First-principles data

| formula | symmetry | theory | result |
|---|---|---|---|
| Cu2HgSiSe2Te2 | Fmm2, No. 42 | PET-OMAD-S (machine-learned potential) | unit cell volume (Z = 4) 791.0 Å³ |
| Al2AsSb | P3m1, No. 156 | LDA | unit cell volume 101.1 Å³; number of formula units Z 1; volume per atom 25.27 Å³ |
| WMoS4 | Pmmn, No. 59 | GFN1-xTB (tight binding) | unit cell volume 207.9 Å³; number of atoms in the cell 12; volume per atom 17.32 Å³ |
| Li3Al2GaO6 | C2/m, No. 12 | PET-OMat-S (machine-learned potential) | unit cell volume 205.7 Å³; number of atoms in the cell 24 |
| rock salt RbCl | Fm-3m, No. 225 | GGA-PBE | unit cell volume 300.6 Å³; number of atoms in the cell 8; volume per atom 37.58 Å³ |
| LiHC2O2 | P-1 | r2SCAN+rVV10 | unit cell volume 113.8 Å³; number of atoms in the cell 12 |
| In3Ga2Al2P7 | I-4m2, No. 119 | GFN1-xTB (tight binding) | unit cell volume 660.5 Å³; number of atoms in the cell 28 |
| FeB-type ZrSi | - | optB86b-vdW | unit cell volume (Z = 4) 140.7 Å³ |
| Heusler Mn2VAl | Fm-3m | GGA-PBEsol | unit cell volume 189.3 Å³; number of atoms in the cell 16; volume per atom 11.83 Å³ |
| SiAs2S5 | C2, No. 5 | r2SCAN+rVV10 | unit cell volume 439.0 Å³; number of atoms in the cell 16 |
| CrB-type NiB | - | r2SCAN+rVV10 | unit cell volume (Z = 4) 62.80 Å³ |
| Dy3Cu6Sn5 | Immm | r2SCAN+rVV10 | unit cell volume (Z = 2) 528.4 Å³ |